First-principles data

Formula  Method  Remark  Result
hexagonal La(0001) contact on GaAs(110)  r2SCAN+rVV10 with HSE06 band edges  this method failed a lab check: a barrier's change between two metals on one substrate  Schottky barrier Φ_n 0.54 eV; Schottky barrier Φ_p 0.77 eV
WC(10-10) contact on AlInAs2(112) [zincblende (110)]  r2SCAN+rVV10 with HSE06 band edges  this method failed a lab check: a barrier's change between two metals on one substrate  Schottky barrier Φ_n 0.401 eV; Schottky barrier Φ_p 0.997 eV
Co(0001) on SnO2(110) (rutile structure)  r2SCAN+rVV10 with HSE06 band edges  -  Schottky barrier Φ_n -0.209 eV
ScPt3(100) contact on In2Si2O7(110)  r2SCAN+rVV10 with HSE06 band edges  this method failed a lab check: a barrier's change between two metals on one substrate  Schottky barrier Φ_n 0.57 eV; Schottky barrier Φ_p 4.21 eV
Co2FeAl(111) contact on YCuS2(001)  r2SCAN+rVV10 with HSE06 band edges  this method failed a lab check: a barrier's change between two metals on one substrate  Schottky barrier Φ_n 1.21 eV; Schottky barrier Φ_p 1.45 eV
W(110)/lithium niobate-type LiTaO3(10−10) interface  r2SCAN+rVV10 with HSE06 band edges  -  Schottky barrier Φ_n 1.02 eV
Mo2S3 contact to 3C-SiC(001)  r2SCAN with HSE06 band edges  this method failed its lab check  Schottky barrier Φ_n -0.08 eV; Schottky barrier Φ_p 2.30 eV
I4/mcm Fe2B(101) on F-43m ZnSe(110)  r2SCAN+rVV10 with HSE06 band edges  this method failed a lab check: a barrier's change between two metals on one substrate  Schottky barrier Φ_n 0.709 eV; Schottky barrier Φ_p 1.63 eV
Pb(001) on Nb2O5(110) (B-type pentoxide structure)  r2SCAN+rVV10 with HSE06 band edges  -  Schottky barrier Φ_n 1.03 eV
VGe2 contact to AlGaN2(0001)  r2SCAN with HSE06 band edges  this method failed its lab check  Schottky barrier Φ_n 1.96 eV; Schottky barrier Φ_p 2.23 eV
NiSi(001) contact on Ca3BiN(110)  r2SCAN+rVV10 with HSE06 band edges  this method failed a lab check: a barrier's change between two metals on one substrate  Schottky barrier Φ_n 0.264 eV
amorphous B0.8Hf0.2O1.6 on 4H-SiC  r2SCAN with hybrid band edges  a learned potential made the glass; this method failed a lab check: barrier for electrons  electron barrier height 2.466 eV
Lu3Si5 contact to Si(110), with segregated As  r2SCAN with HSE06 band edges  this method failed its lab check  Schottky barrier Φ_n 0.37 eV; Schottky barrier Φ_p 0.75 eV
TiSi2(001) (Cmcm) contact on PdSe(100)  r2SCAN+rVV10 with HSE06 band edges  this method failed a lab check: a barrier's change between two metals on one substrate  Schottky barrier Φ_n 0.16 eV; Schottky barrier Φ_p 0.75 eV
Ir(100) contact on MgGeAs2(001)  r2SCAN+rVV10 with HSE06 band edges  this method failed a lab check: a barrier's change between two metals on one substrate  Schottky barrier Φ_n 1.10 eV; Schottky barrier Φ_p 0.418 eV
Ru(0001)/ZrO2(100) (polar orthorhombic hafnia type) interface  r2SCAN+rVV10 with HSE06 band edges  -  Schottky barrier Φ_n 1.72 eV
LaSi contact to AlGaSb2(001)  r2SCAN with HSE06 band edges  this method failed a lab check: a barrier's change between two contacts on one III–V crystal; this method failed a lab check: a barrier's change between two nitrides or other such compounds on Si or Ge  Schottky barrier Φ_n 0.09 eV; Schottky barrier Φ_p 0.76 eV
CoPt(100) contact on AlP(110)  r2SCAN+rVV10 with HSE06 band edges  this method failed a lab check: a barrier's change between two metals on one substrate  Schottky barrier Φ_n 1.01 eV; Schottky barrier Φ_p 1.25 eV
Sc5Ge3(0001) contact on GaP(111)B  r2SCAN+rVV10 with HSE06 band edges  this method failed a lab check: a barrier's change between two metals on one substrate  Schottky barrier Φ_n 0.949 eV; Schottky barrier Φ_p 1.26 eV
Pd2B(010) contact on YF3(111)  r2SCAN+rVV10 with HSE06 band edges  this method failed a lab check: a barrier's change between two metals on one substrate  Schottky barrier Φ_n 4.19 eV; Schottky barrier Φ_p 6.12 eV
Fm-3m Au(100) on Pnnm In4Se3(010)  r2SCAN+rVV10 with HSE06 band edges  this method failed a lab check: a barrier's change between two metals on one substrate  Schottky barrier Φ_n 0.303 eV; Schottky barrier Φ_p 0.320 eV
Pnma Co2Si(001) on P-31m BaSb2O6(11-20)  r2SCAN+rVV10 with HSE06 band edges  this method failed a lab check: a barrier's change between two metals on one substrate  Schottky barrier Φ_n 0.93 eV; Schottky barrier Φ_p 3.93 eV
Nb3Ge on Si(110)  r2SCAN with HSE06 band edges  -  Schottky barrier Φ_n 0.473 eV; Schottky barrier Φ_p 0.646 eV
TaNi2 contact to AlGaN2(000-1)  r2SCAN with HSE06 band edges  this method failed its lab check  Schottky barrier Φ_n 1.46 eV; Schottky barrier Φ_p 2.72 eV
monolayer GaTe on Ag(100)  r2SCAN+rVV10 with HSE06 band edges  this method failed a lab check: a barrier's change between two contacts, against spectra  Schottky barrier Φ_n 0.465 eV; Schottky barrier Φ_p 1.66 eV
TaTe4(100) contact on LuTaO4(11-1)  r2SCAN+rVV10 with HSE06 band edges  this method failed a lab check: a barrier's change between two metals on one substrate  Schottky barrier Φ_n 2.96 eV; Schottky barrier Φ_p 2.75 eV
I4/mmm VNi3(001) on R-3c AlF3(01-12)  r2SCAN+rVV10 with HSE06 band edges  this method failed a lab check: a barrier's change between two metals on one substrate  Schottky barrier Φ_n 2.28 eV; Schottky barrier Φ_p 8.47 eV
Pt(111)/TiO2-terminated cubic perovskite-type SrTiO3(001) interface  r2SCAN+rVV10 with HSE06 band edges  -  Schottky barrier Φ_n 0.884 eV
Cr3Si contact to 3C-SiC(110)  r2SCAN with HSE06 band edges  this method failed its lab check  Schottky barrier Φ_n 0.86 eV; Schottky barrier Φ_p 1.36 eV
Ti2AlC(0001) contact on cubic SrZrO3(110)  r2SCAN+rVV10 with HSE06 band edges  this method failed a lab check: a barrier's change between two metals on one substrate  Schottky barrier Φ_n 0.197 eV; Schottky barrier Φ_p 4.65 eV
Co2Al9(101) contact on WS2(0001)  r2SCAN+rVV10 with HSE06 band edges  this method failed a lab check: a barrier's change between two metals on one substrate  Schottky barrier Φ_n 0.47 eV; Schottky barrier Φ_p 1.04 eV
PtSe2(0001) contact on hexagonal GaN(10-10), coincidence cell 3  r2SCAN+rVV10 with HSE06 band edges  this method failed a lab check: a barrier's change between two metals on one substrate  Schottky barrier Φ_n 1.68 eV; Schottky barrier Φ_p 1.52 eV